HfZrPtSe6 (P3m1) (+1% biaxial strain parallel to (0001)) was studied in optPBE-vdW, where its cell volume per atom equals 25.6 Å3/atom. Ba3O2(PO4) (Cm) was studied in r²SCAN, where its formation energy relative to the convex hull equals 115 meV per atom, its atomisation energy per atom equals 5.45 eV atom⁻¹ and its mass density equals 4.68 g/cm^3. Pb2ZnO2Cl2 (C2/m) was studied in r2SCAN+rVV10 shifted to the HSE06 gap, where its n(589 nm, E ⊥ ab) equals 2.21, its nb(589 nm) equals 2.26 and its n (E ∥ a, λ = 589 nm) equals 2.27. CsK2V3F12 (P-1) was studied in r2SCAN+U, where its effective hole mass 2° away from the [111] direction equals 24 m₀.